Simulation summary

| Formula | Space group | Theory | Result |
|---|---|---|---|
| MnCoPd3Cu3 | P-4m2 | DFT-PBEsol | volume of the unit cell 103.4 Å³; number of atoms in the cell 8 |
| Ir6GaAl5 | Cmmm | DFT-r2SCAN | unit cell volume 323.4 Å³; number of formula units Z 2; volume per atom 13.48 Å³ |
| MgZnO2 | R-3m | LDA+U | volume of the unit cell (hexagonal axes) 104.1 Å³; number of formula units Z 3 |
| FeB-type MnB | Pnma | DFT-r2SCAN | cell volume V (Z = 4) 66.66 Å³; volume per atom 8.333 Å³ |
| CaEu5Zn4Ga2 | I4/mmm | DFT-PBEsol | volume of the conventional unit cell (24 atoms) 580.5 Å³; volume per atom 24.19 Å³ |
| cubic Sr2Si | Fm-3m | SevenNet-0+D3(BJ) (machine-learned potential) | cell volume (Z = 4) 425.2 Å³; volume per atom 35.43 Å³ |
| Ca4TbO(BO3)3 | Cm | DFT-r2SCAN | cell volume (Z = 2) 446.8 Å³ |
| cubic Rb2TiF6 | - | DFT-r2SCAN | volume of the conventional unit cell 630.4 Å³; number of atoms in the cell 36 |